We ran r2SCAN meta-GGA on ZnRh$_{2}$B (R3m) and found that its D(E$_{F}$) is 0.46 per eV per atom.
When the chlorine interstitial in amorphous InGaZnO4 is calculated with HSE06 hybrid DFT (remark: this method missed its lab check; a learned potential made the glass; often inside a band), the standard deviation over sites of the vertical charge transition level above the VBM, charge 0 to -1 is 0.36 eV.
We ran r²SCAN+D3(BJ) on Mo$_{3}$S$_{3}$Se$_{2}$Te (Cm) (-1.5% biaxial strain parallel to (001)) and found that its lowest zone-center optical phonon frequency (negative if imaginary) is 100.4 cm-1.
We ran r2SCAN meta-GGA on GaIn$_{3}$Na$_{4}$S$_{8}$ (R$\bar{3}$m) and found that its shortest Ga–S distance is 2.53 Å, its shortest In–S distance is 2.63 Å and its shortest Na–S distance is 2.85 Å.